Computed values

| Formula | Symmetry | Method | Remark | Result |
|---|---|---|---|---|
| Ag2 Ge1 Mg1 O4 | I4̄ | r2SCAN + spin-orbit coupling | The undoped crystal's own electrons and holes change the coefficient by 10 μV/K or more up to 10¹⁸ per cm³ at 600 K and up to 10²⁰ at 900 K, and the second set's often at heavier doping and lower temperature too. Those values, of which some even have their sign reversed, hang on the gap, and on giving electrons and holes the same relaxation time. r2SCAN usually makes a gap too narrow. HSE06 gives these bands a gap of 1.93 eV | intrinsic S at 600 K -530 μV K⁻¹; intrinsic S at 900 K -367 μV K⁻¹ |
| Ag1 Cu1 Ga2 Se4 | I4̄ | HSE06 + spin-orbit coupling | - | intrinsic S at 900 K -522 μV K⁻¹ |
| In2TeSe2 | I41md | r2SCAN + spin-orbit coupling | - | intrinsic S at 900 K -834 μV K⁻¹ |
| Bi2Se2S | Immm | HSE06 + spin-orbit coupling | - | thermoelectric power of the undoped crystal parallel to the a axis at 300 K -118 μV K⁻¹; thermoelectric power of the undoped crystal parallel to the a axis at 600 K -55 μV K⁻¹; thermoelectric power of the undoped crystal parallel to the a axis at 900 K -28 μV K⁻¹; intrinsic Seebeck coefficient along the b axis at 300 K -21 μV K⁻¹; intrinsic Seebeck coefficient along the b axis at 600 K -27 μV K⁻¹; intrinsic Seebeck coefficient along the b axis at 900 K -66 μV K⁻¹ |
| Ag1 S1 Sb1 | Pnma | r2SCAN + spin-orbit coupling | The undoped crystal's own electrons and holes change the coefficient by 10 μV/K or more up to 10¹⁸ per cm³ at 300 K, up to 10¹⁹ at 600 K and up to 10²⁰ at 900 K, and the second set's often at heavier doping and lower temperature too. Those values, of which some even have their sign reversed, hang on the gap, and on giving electrons and holes the same relaxation time. r2SCAN usually makes a gap too narrow | intrinsic S at 600 K -61 μV K⁻¹; intrinsic S at 900 K -65 μV K⁻¹ |
| Hg2Ge2As3P | C2 | r2SCAN + spin-orbit coupling | The undoped crystal's own electrons and holes change the coefficient by 10 μV/K or more up to 10¹⁹ per cm³ at 300 K, up to 10¹⁹ at 600 K and up to 10²⁰ at 900 K, and the second set's often at heavier doping and lower temperature too. Those values, of which some even have their sign reversed, hang on the gap, and on giving electrons and holes the same relaxation time. r2SCAN usually makes a gap too narrow. HSE06 gives these bands a gap of 0.04 eV | undoped thermopower at 300 K with ∇T along the direction of best electrical conduction -71 μV K⁻¹; undoped thermopower at 600 K with ∇T along the direction of best electrical conduction -44 μV K⁻¹; undoped thermopower at 900 K with ∇T along the direction of best electrical conduction -42 μV K⁻¹; intrinsic S at T = 300 K along the principal axis with the second-largest σ -22 μV K⁻¹; intrinsic S at T = 600 K along the principal axis with the second-largest σ -32 μV K⁻¹; intrinsic S at T = 900 K along the principal axis with the second-largest σ -43 μV K⁻¹ |
| Ba3 Ge2 Mg1 | Ibam | HSE06 + spin-orbit coupling | - | thermopower S (undoped, c direction, 300 K) -252 μV K⁻¹; thermopower S (undoped, c direction, 600 K) -136 μV K⁻¹; thermopower S (undoped, c direction, 900 K) -83 μV K⁻¹ |
| CsCl-type cesium auride | Pm3̄m | HSE06 + spin-orbit coupling | - | intrinsic S at 900 K -11 μV K⁻¹ |
| Sn1 Sr2 | Pnma | r2SCAN + spin-orbit coupling | The undoped crystal's own electrons and holes change the coefficient by 10 μV/K or more up to 10¹⁸ per cm³ at 600 K and up to 10¹⁹ at 900 K, and the second set's often at heavier doping and lower temperature too. Those values, of which some even have their sign reversed, hang on the gap, and on giving electrons and holes the same relaxation time. r2SCAN usually makes a gap too narrow. HSE06 gives these bands a gap of 0.57 eV | thermoelectric power of the undoped crystal parallel to the a axis at 300 K 527 μV K⁻¹; thermoelectric power of the undoped crystal parallel to the a axis at 600 K 208 μV K⁻¹; thermoelectric power of the undoped crystal parallel to the a axis at 900 K 38 μV K⁻¹; intrinsic Seebeck coefficient along the b axis at 300 K -831 μV K⁻¹; intrinsic Seebeck coefficient along the b axis at 600 K -463 μV K⁻¹; intrinsic Seebeck coefficient along the b axis at 900 K -336 μV K⁻¹ |
| As2 S4 Sn3 Te2 | R3̄m | r2SCAN + spin-orbit coupling | The undoped crystal's own electrons and holes change the coefficient by 10 μV/K or more up to 10¹⁸ per cm³ at 300 K, up to 10¹⁹ at 600 K and up to 10²⁰ at 900 K, and the second set's often at heavier doping and lower temperature too. Those values hang on the gap, and on giving electrons and holes the same relaxation time. r2SCAN usually makes a gap too narrow. HSE06 gives these bands a gap of 0.18 eV | intrinsic S at 300 K 134 μV K⁻¹; intrinsic S at 600 K 98 μV K⁻¹; intrinsic S at 900 K 60 μV K⁻¹ |
| α-RhBi₂ | - | HSE06 + spin-orbit coupling | - | thermopower S at 300 K (undoped, direction of third-highest electrical conductivity) 61 μV K⁻¹; thermopower S at 600 K (undoped, direction of third-highest electrical conductivity) 15 μV K⁻¹; thermopower S at 900 K (undoped, direction of third-highest electrical conductivity) -22 μV K⁻¹ |
| As1 Mg2 P3 Sn2 | C2 | r2SCAN + spin-orbit coupling | - | undoped thermopower at 900 K with ∇T along the direction of best electrical conduction -300 μV K⁻¹; intrinsic S at T = 900 K along the principal axis with the second-largest σ -418 μV K⁻¹; thermopower S at 900 K (undoped, direction of third-highest electrical conductivity) -472 μV K⁻¹ |